First-principles data

We ran r²SCAN+U on tetragonal ScSnMoO6 (P42nm) and found that its electron mass (in the ab plane) is 5.1 m_e and its electron mass (along c) is 25 m_e. When tetragonal MnPt2 (I41/amd) is calculated with r²SCAN, the rms displacement along one axis at 0 K (Mn) is 0.042 Å and the rms displacement along one axis at 0 K (Pt) is 0.029 Å.